With DFT-r2SCAN, we obtain for the strontium lanthanum arsenide Sr3La2As4 (P21, no. 4) a volume of the conventional unit cell of 543.6 Å³, a number of formula units Z of 2 and a volume per atom of 30.20 Å³.
Calculations on Sr3SiO (Imma) with DFT-PBEsol yield a volume of the conventional unit cell of 499.4 Å³, a number of formula units Z of 4 and a volume per atom of 24.97 Å³.
With SevenNet-0 (machine-learned potential), we obtain for CsTaOBr2Cl2 (C2) a volume of the conventional unit cell (Z = 2) of 432.3 Å³.
With r²SCAN+U, we obtain for the dysprosium nickel manganese oxide Dy2NiMnO6 (P21/c, no. 14) a volume of the conventional unit cell of 216.0 Å³ and a number of formula units Z of 2.
With DFT-HSE06, we obtain for TaRbCs2S2Se2 (P2, no. 3) a volume of the conventional unit cell (16 atoms) of 618.4 Å³.
With DFT-PBEsol, we obtain for In2Li2Se3Te (C2, no. 5) a volume of the conventional unit cell (16 atoms) of 437.0 Å³.
With r²SCAN+U, we obtain for the lithium iron oxide Li5Fe3O8 (Cmm2, no. 35) a volume of the conventional unit cell of 338.6 Å³ and a number of formula units Z of 2.
With DFT-PBEsol, we obtain for Zr2N2S (P-3m1) a volume of the conventional unit cell (5 atoms) of 71.23 Å³.
With DFT-PBEsol, we obtain for CoNi3Si4 (Pm) a volume of the conventional unit cell of 93.67 Å³, a number of formula units Z of 1 and a volume per atom of 11.71 Å³.
Calculations on HgTe (F-43m) with DFT-r2SCAN yield a volume of the conventional unit cell of 283.4 Å³ and a number of formula units Z of 4.
With PET-OMat-S (machine-learned potential), we obtain for L21-AlNi2Ti a volume of the conventional unit cell of 204.0 Å³, a number of formula units Z of 4 and a volume per atom of 12.75 Å³.
With DFT-r2SCAN, we obtain for CN (Pnnm, no. 58) a volume of the conventional unit cell (8 atoms) of 49.20 Å³.
With EAM (force field), we obtain for FePt2Ni2 (Imm2) a volume of the conventional unit cell (10 atoms) of 123.7 Å³.
With DFT-HSE06, we obtain for intermetallic WTiRuNi (Pmmm, no. 47) a volume of the conventional unit cell of 54.94 Å³ and a number of formula units Z of 1.
Calculations on ruthenarsenite (RuAs) with DFT-r2SCAN yield a volume of the conventional unit cell of 121.8 Å³ and a number of atoms in the cell of 8.
With r²SCAN+U, we obtain for the yttrium silver copper fluoride YAg2CuF8 (P-1, no. 2) a volume of the conventional unit cell of 162.4 Å³ and a number of atoms in the cell of 12.
Calculations on Nb6ZnSn (Pm-3) with MACE-MPA-0 (machine-learned potential) yield a volume of the conventional unit cell of 145.7 Å³ and a number of formula units Z of 1.
With DFT-r2SCAN, we obtain for intermetallic IrCu3 (Pnma, no. 62) a volume of the conventional unit cell (16 atoms) of 197.3 Å³.
With DFT-PBE, we obtain for CoAuSn8 (C222) a volume of the conventional unit cell (20 atoms) of 498.8 Å³ and a volume per atom of 24.94 Å³.
Calculations on the yttrium ruthenium silicide Y2RuSi (P4/mmm, no. 123) with revTPSS yield a volume of the conventional unit cell of 80.96 Å³ and a number of formula units Z of 1.
With DFT-r2SCAN, we obtain for Zn4MgSe2Te3 (R3m, no. 160) a volume of the conventional unit cell (hexagonal axes) of 810.3 Å³ and a number of formula units Z of 3.
With SevenNet-0 (machine-learned potential), we obtain for Hf4CB (I41md, no. 109) a volume of the conventional unit cell of 416.1 Å³, a number of atoms in the cell of 24 and a volume per atom of 17.34 Å³.
With PET-OMat-S (machine-learned potential), we obtain for Rb2CuAuIBr5 (Fmm2) a volume of the conventional unit cell (Z = 4) of 1402 Å³.
With DFT (LDA), we obtain for inverse perovskite Sr3NSb a volume of the conventional unit cell (Z = 1) of 130.5 Å³ and a volume per atom of 26.09 Å³.